## intermetallic PtCu₄Au₅ (#123)
DFT-r2SCAN results
density of electronic states at εF: 0.32 per eV per atom

## intermetallic La₂Au₃Zn₄Sn (#115)
DFT-r2SCAN results
density of electronic states at εF: 0.63 per eV per atom

## Rb3CaCe2Se6 (C2/m)
r2SCAN+rVV10 results
density of electronic states at εF: 0.91 per eV per atom

## Zr2In9 (P-3m1)
DFT-r2SCAN results
density of electronic states at εF: 0.48 per eV per atom

## TlBa₂Ca₃Cu₄O₁₁ (#25)
DFT-r2SCAN results
density of electronic states at εF: 0.14 per eV per atom

## Y4NSeS2 (P2/m)
DFT-r2SCAN results
density of electronic states at εF: 0.36 per eV per atom

## ErNi₄B (erbium nickel boride) (#191)
DFT-r2SCAN results
density of electronic states at εF: 0.37 per eV per atom

## Ba₆P₂SBr₂ (#12)
r2SCAN+rVV10 results
density of electronic states at εF: 0.43 per eV per atom

## intermetallic Fe₂NiRh (#139)
DFT-r2SCAN results
density of electronic states at εF: 0.80 per eV per atom

## intermetallic Co₂Ni₅Pd₂ (#12)
DFT-r2SCAN results
density of electronic states at εF: 0.84 per eV per atom

## intermetallic La₂Cu₇In₃ (#10)
DFT-r2SCAN results
density of electronic states at εF: 0.48 per eV per atom

## V₆MnSi (vanadium manganese silicide) (#200)
DFT-r2SCAN results
density of electronic states at εF: 0.68 per eV per atom

## Pd₄S (tetrapalladium sulfide) (#114)
DFT-r2SCAN results
density of electronic states at εF: 0.49 per eV per atom

## intermetallic Ti₆MoFe₅ (#71)
DFT-r2SCAN results
density of electronic states at εF: 0.56 per eV per atom

## intermetallic Y₆CoRh₂ (#14)
DFT-r2SCAN results
density of electronic states at εF: 0.78 per eV per atom

## Mn₃Rh₅B₂ (manganese rhodium boride) (#127)
DFT-r2SCAN results
density of electronic states at εF: 0.40 per eV per atom

## Li₄RhH₄ (lithium rhodium hydride) (#87)
DFT-r2SCAN results
density of electronic states at εF: 0.13 per eV per atom

## La3Rh4Ga2Si2 (Immm)
DFT-r2SCAN results
density of electronic states at εF: 0.59 per eV per atom

## MgRu₂B₂ (magnesium ruthenium boride) (#127)
DFT-r2SCAN results
density of electronic states at εF: 0.39 per eV per atom

## SrAg₄Ge₂ (strontium silver germanide) (#65)
DFT-r2SCAN results
density of electronic states at εF: 0.33 per eV per atom

## intermetallic CaAg₂In₂ (#12)
DFT-r2SCAN results
density of electronic states at εF: 0.44 per eV per atom

## V₅Al₂H₂ (vanadium aluminum hydride) (#12)
DFT-r2SCAN results
density of electronic states at εF: 0.54 per eV per atom

## Pd₃Te₂ (palladium telluride) (#63)
DFT-r2SCAN results
density of electronic states at εF: 0.53 per eV per atom

## rutile-type chromium dioxide
r2SCAN+U results
density of electronic states at εF: 0.14 per eV per atom

## Cu11Ga (Cmmm)
DFT-r2SCAN results
density of electronic states at εF: 0.30 per eV per atom

## intermetallic La₆Ru₃Bi (#11)
DFT-r2SCAN results
density of electronic states at εF: 0.54 per eV per atom

## intermetallic Hf₄RhPd (#65)
DFT-r2SCAN results
density of electronic states at εF: 0.59 per eV per atom

## SrCu₃Pd₄O₁₂ (strontium copper palladium oxide) (#204)
r2SCAN+U results
density of electronic states at εF: 0.13 per eV per atom

## intermetallic Ni₉PdAl₂ (#123)
DFT-r2SCAN results
density of electronic states at εF: 0.74 per eV per atom

## Ca₂NiPd₃As₄ (calcium nickel palladium arsenide) (#115)
DFT-r2SCAN results
density of electronic states at εF: 0.45 per eV per atom

## intermetallic Ta₄Nb₄Tc (#139)
DFT-r2SCAN results
density of electronic states at εF: 1.08 per eV per atom

## intermetallic Ca₂CuAu₄Al₃ (#115)
DFT-r2SCAN results
density of electronic states at εF: 0.44 per eV per atom